DFT results

GaSbSeTe2 in R3m, rhombohedral
functional: PBE+D3(BJ)
unit cell volume (hexagonal axes, Z = 3): 405.5 Å³

SrB2O4 in C2
functional: r2SCAN
unit cell volume: 171.6 Å³
number of formula units Z: 2
volume per atom: 12.26 Å³

AgPbSn in Fmmm, orthorhombic
functional: MACE-MPA-0 (machine-learned potential)
unit cell volume: 615.1 Å³
number of atoms in the cell: 24

SSe5Sn3 in R3, rhombohedral
functional: HSE06+D3(BJ)
unit cell volume (hexagonal axes, 27 atoms): 652.8 Å³